First-principles data

Mg$_2$OSe [Pmmn], F$_\text{O}$, growth conditions giving the lowest defect formation energy; r2SCAN with HSE06 band edges; formation energy (charge +1, Fermi level at VBM) -1.81 eV; formation energy (charge 0, Fermi level at VBM) 1.75 eV; formation energy (charge -1, Fermi level at VBM) 5.97 eV
As$_2$SeS$_2$ [P2$_1$/c], S$_\text{As}$, 4e (0.05, 0.13, 0.28), under optimal growth conditions for forming this defect; r2SCAN+rVV10 with HSE06 band edges (remark: further charges may be stable); formation energy (charge +1, Fermi level at VBM) 0.10 eV; formation energy (charge 0, Fermi level at VBM) 1.11 eV; formation energy (charge -1, Fermi level at VBM) 2.05 eV
Ca3AsN [Pnma], C on N's site, in the growth that favours it most; r2SCAN with HSE06 band edges; formation energy (charge +1, Fermi level at VBM) 1.42 eV; formation energy (charge 0, Fermi level at VBM) 1.70 eV; formation energy (charge -1, Fermi level at VBM) 2.60 eV
Cd$_2$BeO$_3$ [Cmc2$_1$], Pr$_\text{Cd}$, growth conditions giving the lowest defect formation energy; r2SCAN with HSE06 band edges (remark: further charges may be stable); formation energy (charge +1, Fermi level at VBM) -1.86 eV
HgGa$_4$P$_4$Se [R3m], Va$_\text{Hg}$, growth conditions giving the lowest defect formation energy; r2SCAN with HSE06 band edges (remark: further charges may be stable); formation energy (charge +1, Fermi level at VBM) 1.93 eV; formation energy (charge 0, Fermi level at VBM) 1.69 eV; formation energy (charge -1, Fermi level at VBM) 1.77 eV; formation energy (charge -2, Fermi level at VBM) 1.98 eV
thortveitite-type Mg$_2$P$_2$O$_7$, Sc$_\text{Mg}$, growth conditions giving the lowest defect formation energy; r2SCAN with HSE06 band edges; formation energy (charge +1, Fermi level at VBM) -3.05 eV; formation energy (charge 0, Fermi level at VBM) 2.91 eV
Sr$_3$O(CO$_4$) [I4/mcm], Li$_\text{i}$, growth conditions giving the lowest defect formation energy; r2SCAN with HSE06 band edges (remark: further charges may be stable); formation energy (charge +1, Fermi level at VBM) -0.93 eV; formation energy (charge 0, Fermi level at VBM) 4.60 eV
Sr$_6$Sc$_2$Al$_4$O$_{15}$ [C2], Sr$_\text{Sc}$, growth conditions giving the lowest defect formation energy; r2SCAN with HSE06 band edges; formation energy (charge +1, Fermi level at VBM) 1.42 eV; formation energy (charge 0, Fermi level at VBM) 1.80 eV; formation energy (charge -1, Fermi level at VBM) 3.24 eV